Computed values

Compound & Symmetry & Case & experiment & Functional & Static dielectric constant ε$_0$ \\
\hline
hexagonal perovskite RbMgH$_3$ & #194 & - & - & r2SCAN & 7.9 \\
tetragonal ZnMnGa$_4$Se$_8$ & #81 & - & - & r2SCAN+rVV10 and HSE06 & 9.3 \\
monoclinic Rb$_3$FeS$_3$ & #14 & - & - & r2SCAN+rVV10 and HSE06 & 9.2 \\
rhombohedral Ba$_3$P$_2$O$_8$ & #166 & - & - & r2SCAN+D3(BJ)-ATM & 13.2 \\
orthorhombic Au$_3$NbSe$_2$Te$_2$ & #35 & on the lattice of Ag3NbSe2Te2 & - & r2SCAN & 9.0 \\
tetragonal AgCd$_2$AlTe$_4$ & #121 & - & - & r2SCAN and r2SCAN+rVV10 & 10.1 \\
orthorhombic CsAuS & #63 & - & - & r2SCAN and r2SCAN+rVV10 & 7.4 \\
beta-Si$_3$N$_4$ & - & - & static permittivity = 7.9 (ceramic, hot-pressed, at 10 GHz) & r2SCAN & 7.7 \\
SrGaAsTe & Cmc21 & - & - & r2SCAN & 15.0 \\
double perovskite La$_2$MnTiO$_6$ & - & - & - & r2SCAN+U and HSE06 & 35.3 \\
monoclinic Tb$_3$Si$_2$S$_8$I & #15 & - & - & r2SCAN & 15.1 \\
tetragonal Rb$_3$Cd$_2$Cl$_7$ & #139 & - & - & r2SCAN and r2SCAN+rVV10 & 9.5 \\